Ti5LaBa4H6O9 (R3m) was studied in r²SCAN, where its volume per atom equals 13.2 Å^3/atom. GaTlOS (Pca21) was studied in r²SCAN+rVV10, where its c-axis hole effective mass equals 0.41 m_0, its hole effective mass along a equals 1.1 m_0 and its mh* along b equals 32 m_0. Rb2Cs2TeSe (Imma) was studied in PBEsol, where its calculated lowest direct bandgap equals 1.871 eV. Zn3Sr4Sb8 (I-42m) was studied in r²SCAN+rVV10, where its calculated band gap equals 0.00 eV. Within r²SCAN+rVV10, Bi2AgF12 (P-1) is found to have a percent expansion of the a axis for 1% volume expansion of 0.50, a percent change in lattice parameter b per 1% change in volume of 0.30 and a Δc/c (%) per 1% ΔV/V of 0.26. PdNiNa2F8 (Cmmm) was studied in r²SCAN+U, where its shortest Ni–F bond length equals 1.88 Å, its shortest Pd–F bond length equals 1.91 Å and its shortest Na–F bond length equals 2.17 Å. TiInMn2Te5 (Pm) was studied in r²SCAN+rVV10, where its crystal density equals 5.60 g/cm^3, its signed distance to the hull of all other phases (positive above) equals 69 meV atom⁻¹, its cohesion energy equals 3.56 eV atom⁻¹ and its density of states at the Fermi level equals 0.11 per eV per atom. Within r²SCAN, MoNbSi (Ima2) is found to have an electron-phonon resistivity at 300 K of 46.3 μΩ·cm.